Simulation summary

orthorhombic Mn2GaSi (space group Cmmm, no. 65) was studied in vdW-DF-cx (remark: another spin order may be lower), where its magnetic moment per formula unit equals 3.86 μB.

monoclinic InHfSbS5 (space group Cm, no. 8) was studied in r²SCAN+rVV10, where its magnetic moment per formula unit equals 0.00 μB.